{"compound": "Y₂AuIn₃", "space_group": "Pmm2", "method": "r2SCAN", "mean Bader atomic volume of yttrium [Å3]": 17.5, "mean Bader atomic volume of gold [Å3]": 28.5, "mean Bader atomic volume of indium [Å3]": 27.2}